DFT results

compound  space group  system  theory  computed band gap [eV]
ordered HgSe<sub>0.75</sub>Te<sub>0.25</sub>  R3m  -  DFT (r2SCAN)  0.00
Ag<sub>2</sub>Cl<sub>6</sub>KP  R3  ε<sub>biax</sub> = +3% in the (0001) plane  DFT (PBEsol)  2.67
AgAlAu  Fmm2  -  DFT (LDA)  0.00
C<sub>11</sub>H<sub>12</sub>ClN<sub>3</sub>O  P-1  -  hybrid DFT (HSE06)  3.24
AsCaO<sub>3</sub>  R-3  -  hybrid DFT (HSE06)  2.23
SrMg2CrH8  P-3m1  -  hybrid DFT (HSE06)  1.22
NbNi<sub>2</sub>S<sub>3</sub>  P2<sub>1</sub>/m  -  hybrid DFT (HSE06)  0.00
BiIn<sub>15</sub>S<sub>16</sub>Se<sub>8</sub>  Cm  -  HSEsol  2.25
Ag<sub>2</sub>GaS<sub>3</sub>  Cc  -  hybrid DFT (HSE06)  0.00
Au<sub>3</sub>GaSr<sub>2</sub>  Pmm2  -  AM05  0.00
CrGe<sub>2</sub>  P6<sub>2</sub>22  using the CrSi<sub>2</sub> cell parameters  hybrid DFT (HSE06)  1.29
Bi<sub>4</sub>Pb<sub>4</sub>Se<sub>5</sub>Te<sub>5</sub>  Pm  ε<sub>biax</sub> = +0.8% in the (001) plane  r²SCAN+rVV10  0.80
ScTiZnAl  I-4m2  -  DFT (r2SCAN)  0.00
CaK<sub>2</sub>S<sub>4</sub>U  P2/m  -  hybrid DFT (HSE06)  2.41
As<sub>3</sub>LaZn<sub>3</sub>  Pnma  -  HSEsol  0.40
Ac<sub>2</sub>Pd<sub>6</sub>Si  P-3m1  -  DFT (r2SCAN)  0.00